Within r²SCAN, Pd4CuZn5 (space group P4/mmm, no. 123) is found to have a L* of 83, a CIELAB a* (+ red, − green) of 3, a CIELAB b* of 11 and a chroma (C*_ab) of 12. Within r2SCAN+rVV10, amorphous Sb30Se41S29 (remark: a learned potential made the glass; this method failed its lab check; its conductivities tend to be low) is found to have a diffuson thermal conductivity (Allen-Feldman) at room temperature of 0.157 W m-1 K-1 and a thermal diffusivity (300 K) of 0.115 mm²/s. DyTmO2(CN2) (space group P3m1, no. 156) was studied in r²SCAN, where its E_form equals -2.5 eV atom⁻¹. Within r²SCAN, Ca2Au2Ge (space group C2/c, no. 15) is found to have a product of resistivity and electron mean free path along the least favourable axis of 45.6 ×10⁻¹⁶ Ω m². Ca2Mg3Cu (space group P63/mmc, no. 194) was studied in r²SCAN, where its E_form equals -0.1 eV atom⁻¹. Within r²SCAN, LaNiPtAl (space group R3m) is found to have a bulk modulus B_0 of 97 GPa. Within r2SCAN+U, Ag2NiRhO4 (space group P2/m, no. 10) (remark: metallic, and in good metals electrons carry most of the heat) is found to have a Pugh ratio (K/G) of 3.82, a speed of sound (longitudinal) of 5.14 km/s, a shear-wave speed c_s of 2.26 km/s, an average sound velocity of 2.55 km/s, a Debye temperature of 329 K and a glass limit of κ_lat of 1.0 W m-1 K-1. Within r²SCAN, LaYRuCu (space group F-43m) is found to have a number of electrons in occupied 4d states per Ru atom of 7.5, an occupied Ru 4d band center relative to the Fermi level of -1.72 eV, a number of electrons in occupied 3d states per Cu atom of 9.7 and an occupied Cu 3d band center relative to the Fermi level of -3.23 eV.